Calculated properties

HSE06 with spin–orbit coupling predicts that the Ga0.75Al0.25N–GaN heterointerface, coherently strained to (0001)-oriented Ga0.75Al0.25N (remark: this method failed a lab check: barrier for holes) has a hole barrier from the first layer into the second of -0.223 eV.

r²SCAN+rVV10 predicts that C14H14ClN3O (P-1) has an energy above hull of 167 meV/atom, a cohesive energy of 4.99 eV/atom and a density of 1.46 g/cm³.

r²SCAN+U gives VO$_2$ (vanadium oxide) (#87) (T = 600 K) a frequency below which heat is carried (50%) of 73 cm-1 and a frequency below which heat is carried (90%) of 244 cm-1.

GW (G0W0@HSE06) gives ScCa2BiO6 (R3) a calculated band gap of 4.70 eV.

DFT (r2SCAN) gives anticotunnite Mg$_2$Si a plasma energy of 2.2 eV, a root mean square Fermi speed of 0.56 ×10⁶ m/s, a states of both spins at Fermi level of 0.12 per eV per atom, an electron phonon coupling lambda of 0.23, a transport electron phonon coupling of 0.26 and a phonon energy below which half of the transport coupling lies of 18 meV.

hybrid DFT (HSE06) gives ScPt$_5$Sb (scandium platinum antimonide) (#123) a lowest optical phonon at the zone centre (negative if imaginary) of 85.53 cm⁻¹.

r²SCAN with spin–orbit coupling gives intermetallic V$_2$Co$_3$Al (#65) a spin magnetisation of 0.66 T.

hybrid DFT (HSE06) gives Pb$_3$Cd$_2$Te$_5$ (lead cadmium telluride) (#166) a calculated band gap of 0.27 eV.

r²SCAN+DMFT at 600 K with a fixed double counting gives ThCr2Si2-type Co$_2$LaSi$_2$ a magnetic ions' share of the states at the poorer edge of the gap by DMFT, taken as 0 if there is no gap or a wide band sets it of 0.00 %.

PBE0 gives boron substituting for silicon next to a nitrogen vacancy in N$_2$OSi$_2$ (#36) (remark: B_Si–v_N can rearrange into a lower defect; v_N can rearrange into a lower defect) a binding energy (positive if they attract) (B_Si(-1) + v_N(+1) → B_Si–v_N(0)) of 3.11 eV and a binding energy (positive if they attract) (B_Si(-1) + v_N(-1) → B_Si–v_N(-2)) of -0.95 eV.

HSE12s predicts that Al$_3$N$_2$P (#36) has a calculated band gap of 3.46 eV.

DFT (r2SCAN) gives Cu$_2$SeTe$_2$Zr (#12) a field gradient Vzz (Zr) of -5.59 ×10²¹ V/m², a field gradient's asymmetry (Zr) of 0.03, a quadrupole coupling size (Zr) of 23.8 MHz, a highest NQR line (Zr) of 7.14 MHz, a field gradient Vzz (Se) of -16.6 ×10²¹ V/m² and a field gradient's asymmetry (Se) of 0.17.

r²SCAN+rVV10 predicts that F-43m GaSb(110) on F-43m AlSb(110) has a work of separation of 1.44 J/m², a shortest distance across of 2.65 Å and an interface dipole of 0.03 eV.

hybrid DFT (HSE06) gives 1:2 ordered perovskite Ba$_3$O$_9$Ta$_2$Zn an electronic permittivity of 4.23, a refractive index of 2.06, a birefringence of 0.016, a reflectance below the gap of 0.120 and an electronic polarisability of 25.5 Å³ per formula unit.

DFT (r2SCAN) gives ScPd4Cu (C2/m) a mean Bader basin volume (Sc) of 9.7 Å³, a mean Bader basin volume (Pd) of 17.1 Å³ and a mean Bader basin volume (Cu) of 12.3 Å³.

r²SCAN+U predicts that marinite Li$_2$MnO$_8$S$_2$ has a vibrational free energy (50 K) of 91 meV/atom, a vibrational free energy (100 K) of 90 meV/atom, a vibrational free energy (200 K) of 82 meV/atom, a vibrational free energy (298 K) of 67 meV/atom, a vibrational free energy (600 K) of -9 meV/atom and a vibrational free energy (1000 K) of -160 meV/atom.

DFT (r2SCAN) gives AgCsN$_2$O$_6$ (#12) a mean phonon frequency (Cs) of 54 cm-1, a mean phonon frequency (Ag) of 72 cm-1, a mean phonon frequency (N) of 926 cm-1 and a mean phonon frequency (O) of 459 cm-1.

r²SCAN+rVV10 predicts that Ba2GaSbAs (P21/m) has an elastic constant (C11) of 43.6 GPa, an elastic constant (C12) of 14.2 GPa, an elastic constant (C13) of 21.0 GPa, an elastic constant (C22) of 39.0 GPa, an elastic constant (C23) of 27.1 GPa and an elastic constant (C33) of 56.7 GPa.

DFT (r2SCAN) gives amorphous Fe$_{0.72}$Nb$_{0.11}$Si$_{0.09}$B$_{0.08}$ (remark: a learned potential made the glass; this method failed its lab check) a vibrational thermal conductivity at 300 K of 0.82 W/(m K).

DFT (r2SCAN) predicts that Y$_2$MnGaC (yttrium manganese gallium carbide) (#123) has a Curie Weiss temperature of -817 K.

r²SCAN with HSE06 band edges gives aluminum substituting for zirconium in HfZrO$_4$ (hafnium zirconium oxide) (#65) a zero phonon line (electron capture at charge 0) of 4.30 eV, a relaxation energy (electron capture at charge 0) of 1.38 eV, a mean phonon energy (electron capture at charge 0) of 51 meV, a lower bound on the Huang Rhys factor (electron capture at charge 0) of 26.8, a classical barrier to nonradiative capture (electron capture at charge 0) of 1.56 eV and an emission peak if radiative (electron capture at charge 0) of 2.93 eV.

DFT (r2SCAN) predicts that Y$_2$Rh$_3$Ir$_2$B$_4$ (yttrium rhodium iridium boride) (#69) has a field gradient Vzz (Y) of 7.71 ×10²¹ V/m², a field gradient's asymmetry (Y) of 0.78, a field gradient Vzz (B) of 1.00 ×10²¹ V/m², a field gradient's asymmetry (B) of 0.63, a quadrupole coupling size (B) of 0.980 MHz and a highest NQR line (B) of 0.521 MHz.

DFT (r2SCAN) gives Sc7RhCl12 (No. 148) a site moments (Rh) of 0.04 μB.

r²SCAN+rVV10 gives Na2PbNpBr8 (P2/m) a hole mass (along [101]) of 0.31 m_e and a hole mass (along b) of 5.4 m_e.

DFT (r2SCAN) predicts that TaFe2Pd (P4/mmm) has a magnetisation of 0.62 T and a spin polarisation at Fermi level of -93 %.

DFT (r2SCAN) gives intermetallic CaMgAg (#62) a resistivity times mean free path along worst axis of 18.4 ×10⁻¹⁶ Ω m².

r²SCAN+rVV10 gives Tl2Cu2GeTe4 (Fmm2) a field gradient Vzz (Tl) of 3.64 ×10²¹ V/m², a field gradient's asymmetry (Tl) of 0.87, a field gradient Vzz (Cu) of 1.45 ×10²¹ V/m², a quadrupole coupling size (Cu) of 7.70 MHz and a highest NQR line (Cu) of 3.86 MHz.

DFT (r2SCAN) predicts that intermetallic La$_2$GaAl$_2$ (#12) has an elastic constant (C46) of -3.3 GPa.

HSEsol predicts that ZrW$_2$Se$_8$ (zirconium tungsten selenide) (#164) has a calculated band gap of 0.80 eV.

the study of a defect in HSE06 (with r²SCAN+rVV10's lattice and size correction) predicts that interstitial hydrogen in InAl$_7$Sb$_8$ (indium aluminum antimonide) (#31) has a defect's donor level by HSE06, below the conduction-band bottom of 1.03 eV, a defect's acceptor level by HSE06, above the valence-band top of 0.34 eV, a defect's deepest level by HSE06, from the nearer band edge of 0.34 eV and a formation energy of interstitial H⁺ at the valence-band top, from H2 gas, by HSE06 of 1.59 eV.

Boltzmann equation in r²SCAN+rVV10 gives AgPt$_2$Se$_3$ (silver platinum selenide) (#164) a share of the lattice thermal conductivity that is tunnelling between modes at 300 K by the Boltzmann equation in r2SCAN of 6.25 %, a ratio of the best direction's lattice thermal conductivity to the worst's at 300 K by the Boltzmann equation in r2SCAN of 3.22, a lattice thermal conductivity in its worst direction at 300 K by the Boltzmann equation in r2SCAN of 1.03 W/(m K), a mean width of the phonons, as a share of their frequency, at 300 K by the Boltzmann equation in r2SCAN of 1.25 % and a mean lattice thermal conductivity in r2SCAN with dispersion forces at 300 K of 2.56 W/(m K).

r²SCAN+rVV10 shifted to the HSE06 gap predicts that Na2AuSb (Cmcm) has a refractive index at 589 nm (along a) of 3.21, a refractive index at 589 nm (along b) of 5.73 and a refractive index at 589 nm (along c) of 3.30.